Simulation summary

With r²SCAN + spin-orbit coupling, we obtain for Co8FeSc3 (R3m, no. 160) a spin magnetization of 1.00 T.
Calculations on GaInMn2O6 (R3, no. 146) with r²SCAN + spin-orbit coupling yield a spin magnetization of 0.87 T.
With r²SCAN + spin-orbit coupling, we obtain for Fe2Ni3Pd4 (C2/m) a spin magnetization of 0.99 T.
With r²SCAN + spin-orbit coupling, we obtain for Co2Te3 (R-3c, no. 167) a spin magnetization of 0.22 T.
Calculations on Al2Co4La3 (C2/m, no. 12) with r²SCAN + spin-orbit coupling yield a spin magnetization of 0.34 T.
Calculations on CsCl-type CoHf with r²SCAN + spin-orbit coupling yield a spin magnetization of 0.35 T.
With r²SCAN + spin-orbit coupling, we obtain for CrNa3Cl6 (P-31c, no. 163) a spin magnetization of 0.14 T.
With r²SCAN + spin-orbit coupling, we obtain for AlCo4Fe3 (P4/mmm, no. 123) a spin magnetization of 1.90 T.
Calculations on Ni5Si (Cm, no. 8) with r²SCAN + spin-orbit coupling yield a spin magnetization of 0.32 T.
Calculations on NiCo2V (R-3m, no. 166) with r²SCAN + spin-orbit coupling yield a spin magnetization of 0.31 T.
Calculations on RhCrAs2 (Pmc2_1, no. 26) with r²SCAN + spin-orbit coupling yield a spin magnetization of 0.45 T.
Calculations on ZnNi6V (P4/mmm, no. 123) with r²SCAN + spin-orbit coupling yield a spin magnetization of 0.07 T.